Computed values

| Compound | Space group | Method | Average volume per atom [Å³/atom] |
|---|---|---|---|
| BaMgGeS4 | P21/m | r2SCAN+rVV10 | 24 |